Computed values

compound	space group	case	method	remark	result
PrCoGe3	I4mm	(100) surface, 4.2 Å film	PBEsol+DMFT	-	electronic heat capacity coefficient γ 13.315 mJ/(mol K²)
V5Ga2Ge	I4/mcm, #140	-	DFT-r2SCAN	-	energy above hull 48 meV/atom; cohesive energy 4.41 eV/atom; states at Fermi level 0.33 per eV per atom; unenhanced Sommerfeld coefficient 6.16 mJ/(mol K²); density 6.86 g/cm³
CrRu4Al3	P4/mmm, #123	-	DFT-r2SCAN	-	energy above hull 14 meV/atom; cohesive energy 5.47 eV/atom; states at Fermi level 0.60 per eV per atom; unenhanced Sommerfeld coefficient 11.28 mJ/(mol K²); density 8.45 g/cm³
Sr2PdH6	I4/mmm, #139	-	DFT-r2SCAN	-	energy above hull 13 meV/atom; cohesive energy 2.98 eV/atom; states at Fermi level 0.07 per eV per atom; unenhanced Sommerfeld coefficient 1.44 mJ/(mol K²); density 4.58 g/cm³
RhIr5Al6	Cmmm, #65	-	DFT-r2SCAN	-	energy above hull 0.0 meV/atom; cohesive energy 6.28 eV/atom; states at Fermi level 0.23 per eV per atom; unenhanced Sommerfeld coefficient 6.4 mJ/(mol K²); density 12.68 g/cm³; formation energy with spin-orbit coupling -1.037 eV/atom
Sr2Zn2Ga	C2/c, #15	-	DFT-r2SCAN	-	energy above hull 41 meV/atom; cohesive energy 2.18 eV/atom; states at Fermi level 0.48 per eV per atom; unenhanced Sommerfeld coefficient 5.70 mJ/(mol K²); density 4.85 g/cm³
amorphous Ge6Sb34Se60	-	-	r2SCAN+rVV10	a learned potential made the glass	vibrational entropy at 300 K 5.32 k_B per atom; zero-point energy 22.9 meV/atom
Sb10S3	R-3m, #166	-	r2SCAN+rVV10	-	energy above hull 54 meV/atom; cohesive energy 2.93 eV/atom; states at Fermi level 0.08 per eV per atom; unenhanced Sommerfeld coefficient 2.5 mJ/(mol K²); density 5.94 g/cm³; formation energy with spin-orbit coupling -0.065 eV/atom
Zr3Ni4Sb2As2	I-42m	-	DFT-r2SCAN	-	isochoric heat capacity (50 K) 60 J/(mol K); isochoric heat capacity (100 K) 164 J/(mol K); isochoric heat capacity (200 K) 238 J/(mol K); isochoric heat capacity (298 K) 256 J/(mol K); isochoric heat capacity (600 K) 270 J/(mol K); isochoric heat capacity (1000 K) 273 J/(mol K)
LiAlGe	F-43m	-	DFT-r2SCAN	-	vibrational entropy (50 K) 3.6 J/(mol K); vibrational entropy (100 K) 16.8 J/(mol K); vibrational entropy (200 K) 47.1 J/(mol K); vibrational entropy (298 K) 71.7 J/(mol K); vibrational entropy (600 K) 120.3 J/(mol K); vibrational entropy (1000 K) 157.5 J/(mol K)
Ti4InGa5	P4/m, #83	-	DFT-r2SCAN	-	energy above hull 25 meV/atom; cohesive energy 3.98 eV/atom; states at Fermi level 0.54 per eV per atom; unenhanced Sommerfeld coefficient 12.8 mJ/(mol K²); density 6.72 g/cm³
La4Ni3Ge	Pmm2	-	DFT-r2SCAN	-	energy above hull 43 meV/atom; cohesive energy 4.63 eV/atom; states at Fermi level 0.77 per eV per atom; unenhanced Sommerfeld coefficient 14.56 mJ/(mol K²); density 7.07 g/cm³